| crystal | space group | case | functional | distance from N to its farthest first-shell neighbor [Å] | average strain perpendicular to the loading direction [%] |
|---|---|---|---|---|---|
| triclinic Zn$_3$CdGa$_2$N$_2$O$_4$ | P1, No. 1 | -1.5% uniaxial strain along [100] | DFT-r2SCAN | 2.173 | 0.455 |